DFT results

* Y4NiCu3Si4 (P-6m2): DFT (PBEsol) mass per unit volume 5.54 g/cm3, Fermi-level density of states 0.28 per eV per atom
* Rb3TiCl2F4 (P4/mmm): r2SCAN+U mass per unit volume 3.34 g/cm3, energy relative to competing phases 22 meV atom⁻¹
* Zr3H4 (Fd-3m): DFT (r2SCAN) mass per unit volume 5.65 g/cm3, energy of cohesion 4.24 eV per atom, Fermi-level density of states 0.161 per eV per atom
* K2HfZr3O9 (P21/m): DFT (r2SCAN) mass per unit volume 4.91 g/cm3, energy of cohesion 6.70 eV per atom
* MnFe3Si2 (P-3m1): DFT (r2SCAN) mass per unit volume 7.26 g/cm3, energy relative to competing phases 64 meV atom⁻¹, energy of cohesion 4.65 eV per atom, Fermi-level density of states 0.43 per eV per atom
* TiSnPo (P4/nmm): r2SCAN+rVV10 mass per unit volume 8.87 g/cm3, energy relative to competing phases 87 meV atom⁻¹, energy of cohesion 3.94 eV per atom, Fermi-level density of states 0.35 per eV per atom
* Bi4Ge5Te11 (R-3m): r2SCAN+D4 mass per unit volume 7.02 g/cm3, energy relative to competing phases 24 meV atom⁻¹
* LiBeF3 (C2): DFT (r2SCAN) mass per unit volume 2.11 g/cm3, energy relative to competing phases 40 meV atom⁻¹, energy of cohesion 4.95 eV per atom
* AgScSe2 (P2_1/m): DFT (r2SCAN) mass per unit volume 4.92 g/cm3, energy of cohesion 4.21 eV per atom; vs expt.: AgScSe2 (orthorhombic, AgErSe2 type, P212121): density = 5.33 g/cm³ (X-ray density)
* LuPdPb (P-62m): DFT (PBE) mass per unit volume 12.09 g/cm3, energy relative to competing phases 14 meV atom⁻¹, energy of cohesion 4.26 eV per atom, Fermi-level density of states 0.35 per eV per atom
* ThCoSi (P6_3/mmc): DFT (r2SCAN) mass per unit volume 9.17 g/cm3, energy of cohesion 5.72 eV per atom, Fermi-level density of states 0.749 per eV per atom
* CaIrSb (F-43m): DFT (PBEsol) mass per unit volume 8.65 g/cm3, Fermi-level density of states 0.92 per eV per atom
* KTl3PbS3 (Cc): DFT (r2SCAN) mass per unit volume 6.92 g/cm3, energy of cohesion 2.98 eV per atom
* AlCl3 (P6_3/mmc): r2SCAN+rVV10 mass per unit volume 2.06 g/cm3, energy relative to competing phases 256 meV atom⁻¹, energy of cohesion 3.52 eV per atom; vs expt.: AlCl3 (C2/m): density = 2.48 g/cm³ (298 K), cohesive energy = 333.6 kcal/mol
* AlVO4 (Fd-3m): DFT (r2SCAN) mass per unit volume 3.60 g/cm3, energy relative to competing phases 164 meV atom⁻¹, energy of cohesion 5.97 eV per atom
* PdZrSe2S2 (P-3m1): r2SCAN+rVV10 mass per unit volume 5.20 g/cm3, energy relative to competing phases 19 meV atom⁻¹, energy of cohesion 4.70 eV per atom